With r2SCAN+U, we obtain for CaLaMnFeO6 in Pc a mean spins with what they induce (Mn) of 3 μB and a mean spins with what they induce (Fe) of 5 μB.